Calculated properties

Calculations on CaInSb (Cmcm) with r²SCAN+rVV10 yield a cell volume of 368.5 Å³ and a number of atoms in the cell of 12. Calculations on orthorhombic SrBiAgSe₃ (Cmcm) with PBEsol yield a cell volume V (24 atoms) of 609.5 Å³ and a volume per atom of 25.40 Å³. Calculations on rhombohedral Ba₂PdTe (R3̄m) with r²SCAN+rVV10 yield a unit cell volume (hexagonal axes) of 460.4 Å³ and a number of atoms in the cell of 12. Calculations on monoclinic HgO₂ (C2/m) with HSE06 yield a cell volume V (6 atoms) of 99.06 Å³. With r2SCAN, we obtain for rhombohedral K₂SnSi₃O₉ (R3) a unit cell volume (hexagonal axes) of 1328 Å³, a number of formula units Z of 6 and a volume per atom of 14.75 Å³. Calculations on cubic FeCoAgPb (F4̄3m) with EAM (force field) yield a unit cell volume (Z = 4) of 273.8 Å³ and a volume per atom of 17.11 Å³. With r2SCAN, we obtain for B19 MoRh (Pmma) a conventional cell volume of 57.91 Å³ and a number of atoms in the cell of 4. With r²SCAN+rVV10, we obtain for triclinic NaNpSn₂Cl₈ (P1̄) a unit cell volume (Z = 1) of 345.5 Å³. Calculations on fcc Ca (Fm3̄m) with PBEsol yield a unit cell volume (4 atoms) of 162.4 Å³. With optPBE-vdW, we obtain for trigonal SrAu₂Te₂ (P3̄m1) a cell volume V of 156.7 Å³ and a number of atoms in the cell of 5. With MACE-MPA-0 (machine-learned potential), we obtain for trigonal PdTe₂ (P3̄m1) a conventional cell volume of 76.23 Å³, a number of formula units Z of 1 and a volume per atom of 25.41 Å³. Calculations on orthorhombic BiMoO₄ (Pnna) with vdW-DF3-opt2 yield a cell volume V of 323.3 Å³, a number of formula units Z of 4 and a volume per atom of 13.47 Å³.